Simulation summary

According to r²SCAN+U, CsNiO8Se2 (R-3) has a hull distance of 57 meV atom⁻¹ and a density ρ of 4.15 g/cm^3.
According to r²SCAN+rVV10, Cs2I6NaZr (C2/m) has a hull distance of 48 meV atom⁻¹, a cohesion energy of 3.17 eV per atom, a density ρ of 4.46 g/cm^3 and a formation enthalpy with spin-orbit coupling of -1.415 eV per atom.
According to r²SCAN, CsHoW2O8 (P-3m1) (remark: 4f levels left out) has a hull distance of 14 meV atom⁻¹, a density ρ of 5.14 g/cm^3 and a formation enthalpy with spin-orbit coupling of -2.729 eV per atom.
At the r²SCAN+U+rVV10 level, CaMnI4 (C2/m) shows a hull distance of 16 meV atom⁻¹, a density ρ of 4.50 g/cm^3 and a formation enthalpy with spin-orbit coupling of -1.314 eV per atom.
According to r²SCAN, Cu2F8LiLu (I422) has a hull distance of 31 meV atom⁻¹, a cohesion energy of 4.62 eV per atom and a density ρ of 5.59 g/cm^3.
At the r²SCAN+U level, HfO6Sr2V (C2/m) shows a hull distance of 22 meV atom⁻¹, a density ρ of 6.61 g/cm^3 and a formation enthalpy with spin-orbit coupling of -3.323 eV per atom.
At the r²SCAN+rVV10 level, C12H8N2O6S (P21) shows a hull distance of 492 meV atom⁻¹, a cohesion energy of 4.99 eV per atom and a density ρ of 1.72 g/cm^3.
At the r²SCAN+rVV10 level, F6InIr (C2/m) shows a hull distance of 77 meV atom⁻¹, a cohesion energy of 4.06 eV per atom, a density ρ of 6.68 g/cm^3 and a formation enthalpy with spin-orbit coupling of -2.131 eV per atom.
At the r²SCAN level, H5K2RbZn (I4/mcm) shows a hull distance of 0.0 meV atom⁻¹, a cohesion energy of 2.05 eV per atom and a density ρ of 2.41 g/cm^3.
According to r²SCAN+rVV10, Ag6BrCl5 (P3m1) has a hull distance of 81 meV atom⁻¹, a cohesion energy of 2.81 eV per atom and a density ρ of 5.05 g/cm^3.
According to r²SCAN+rVV10, C5H5Br2N3 (Pbcn) has a hull distance of 231 meV atom⁻¹, a cohesion energy of 4.58 eV per atom and a density ρ of 2.56 g/cm^3.
According to r²SCAN+U, Ba2Cu2O7PrTl (P4/mmm) (remark: 4f levels left out) has a hull distance of 0.0 meV atom⁻¹, a density ρ of 7.41 g/cm^3, a non-4f contribution to the total magnetic moment of 0.00 μB per formula unit and a formation enthalpy with spin-orbit coupling of -2.073 eV per atom.